DFT results

r²SCAN shifted to the HSE06 gap predicts that K2NaAgF4 [P2/m] has an absorption threshold for vertical transitions at α = 1 μm⁻¹ of 5.38 eV, a theoretical absorption onset relative to the band gap of 0.85 eV, an absorption threshold for vertical transitions at α = 10 μm⁻¹ of 7.39 eV, a direct contribution to the absorption coefficient at 589 nm of 0.00 per μm and an ideal PCE at 0.5 μm absorber thickness (direct transitions only) of 0.0 %.
r2SCAN meta-GGA predicts that PtBiS [P2₁3] has a mean Bader basin volume V_Bader of Bi of 22.8 Å^3, a mean Bader basin volume V_Bader of Pt of 20.9 Å^3 and a mean Bader basin volume V_Bader of S of 20.4 Å^3.
r2SCAN meta-GGA predicts that Ga₇Ru₂La₃ [Cmmm] has a ruthenium electric field gradient (V_zz) of 0.85 ×10²¹ V/m², an EFG asymmetry (Ru) of 0.15, a modulus of the ruthenium nuclear quadrupole coupling e²Qq/h of 9.46 MHz and a highest NQR transition frequency for Ru of 2.83 MHz.
rVV10 predicts that Hg₃Sb₂Br₂ [P1̄] has a bulk elastic modulus of 17 GPa.
r²SCAN+rVV10 predicts that P213 CoSi(110) on I4mm BaSrTi2O6(100) [perovskite (110)] (remark: this method failed a lab check: work of separation) has a work of separation W_sep of 1.39 J/m2.
r2SCAN meta-GGA predicts that Sc₂MgS₄ [C2/m] has a shear modulus μ of 31 GPa and an elastic modulus (E) of 82 GPa.
r²SCAN+U gives MoVF₆ [R3̄] (at a temperature of 300 K) a cubic anharmonic force as a percentage of the harmonic force at classical thermal displacements of 19, a percent of heat-carrying phonon scattering due to four-phonon processes of 10 and a percentage contribution of tunneling to thermal conductivity of 4.
r²SCAN+rVV10 gives CaIn2As2 [R-3m] a phonon contribution to the Helmholtz free energy (T = 50 K) of 25 meV/atom, a phonon contribution to the Helmholtz free energy (T = 100 K) of 20 meV/atom, a phonon contribution to the Helmholtz free energy (T = 200 K) of -3 meV/atom, a phonon contribution to the Helmholtz free energy (T = 298 K) of -38 meV/atom, a phonon contribution to the Helmholtz free energy (T = 600 K) of -187 meV/atom and a phonon contribution to the Helmholtz free energy (T = 1000 K) of -444 meV/atom.
r2SCAN meta-GGA predicts that AgY₈Ge₅ [I4̄] has a plasma energy ħω_p of 1.25 eV, a Fermi-surface rms average of v_F of 1.64 ×10⁵ m/s, a ρ·λ of 56.0 ×10⁻¹⁶ Ω m², a min. plasma freq. of 1.06 eV, a ħω_p (max) of 1.34 eV and a ρλ along the most favorable axis of 47.8 ×10⁻¹⁶ Ω m².
r2SCAN meta-GGA predicts that Pt₃Nb₅ [Cmmm] has an elastic stiffness constant C44 of 92.0 GPa, an elastic stiffness constant C55 of 107 GPa and an elastic stiffness constant C66 of 115 GPa.
r²SCAN+rVV10 shifted to the HSE06 gap predicts that BaSr2PbS4 [Imma] has an absorption threshold for vertical transitions at α = 1 μm⁻¹ of 3.34 eV, a theoretical absorption onset relative to the band gap of 0.12 eV, an absorption threshold for vertical transitions at α = 10 μm⁻¹ of 3.90 eV, a direct contribution to the absorption coefficient at 589 nm of 0.00 per μm and an ideal PCE at 0.5 μm absorber thickness (direct transitions only) of 2.0 %.
r²SCAN+U+rVV10 predicts that CuCoCl3 [C2/m] has an enthalpy of formation of -0.78 eV per atom.